With rVV10, we obtain for ScTe2 (scandium telluride) (No. 164) a unit cell volume of 93.57 Å³, a number of atoms in the cell of 3 and a volume per atom of 31.19 Å³.
With BEEF-vdW, we obtain for Cu3O (copper oxide) (No. 162) a unit cell volume of 91.90 Å³ and a number of formula units Z of 2.